According to r2SCAN, trigonal Hg6S4SeTe in P3m1, no. 156 has a unit cell volume (Z = 1) of 337.1 Å³ and a volume per atom of 28.09 Å³.
According to r2SCAN, hexagonal LiB in P6/mmm, no. 191 has a cell volume (4 atoms) of 45.56 Å³ and a volume per atom of 11.39 Å³.
According to rVV10, rhombohedral In2BAl2N5 in R3m, no. 160 has a unit cell volume (hexagonal axes) of 359.1 Å³ and a number of formula units Z of 3.
At the r2SCAN level, cubic Mg3N2 in Ia-3, no. 206 shows a unit cell volume of 980.0 Å³ and a number of formula units Z of 16.
At the r2SCAN level, tetragonal MgCdSi2As4 in I-4, no. 82 shows a cell volume V of 378.4 Å³ and a number of formula units Z of 2.
At the MACE-MPA-0 (machine-learned potential) level, tetragonal HfSnSiGeO8 in I-4, no. 82 shows a cell volume V (Z = 2) of 247.1 Å³.
At the PET-MAD-S 1.6+D3(BJ) (machine-learned potential) level, trigonal MgAl2H8 in P-3m1, no. 164 shows a unit cell volume (11 atoms) of 133.1 Å³.
According to optB88-vdW, monoclinic TeO2 in C2, no. 5 has a cell volume V of 185.1 Å³ and a number of formula units Z of 4.
According to PBEsol, In2GeSiO7 in Cm has a unit-cell volume (22 atoms) of 273.8 Å³ and a volume per atom of 12.45 Å³.
At the r2SCAN level, tetragonal PrZrGe in I4/mmm, no. 139 shows a unit-cell volume of 302.8 Å³, a number of formula units Z of 4 and a volume per atom of 25.23 Å³.
At the PBE level, monoclinic MoPAs in Cm, no. 8 shows a volume of the unit cell (Z = 4) of 193.2 Å³.
According to HSE06, TiN in P-6m2 has a volume of the unit cell of 19.32 Å³, a number of atoms in the cell of 2 and a volume per atom of 9.659 Å³.
At the r2SCAN level, tetragonal Pb4Sb2O in I4mm, no. 107 shows a volume of the unit cell (14 atoms) of 403.5 Å³.
At the r2SCAN level, tetragonal LaNbGe in I4/mmm, no. 139 shows a unit cell volume of 284.5 Å³ and a number of atoms in the cell of 12.
At the MACE-MPA-0 (machine-learned potential) level, trigonal Ga3PAs2 in P3m1, no. 156 shows a volume of the conventional unit cell of 136.1 Å³ and a number of atoms in the cell of 6.
According to r2SCAN, Cd6S3Se2Te in P3m1 has a conventional cell volume (12 atoms) of 336.7 Å³ and a volume per atom of 28.06 Å³.